1. calcium indium phosphide CaIn2P2 [P63/mmc]: r2SCAN+rVV10 K_0 62 GPa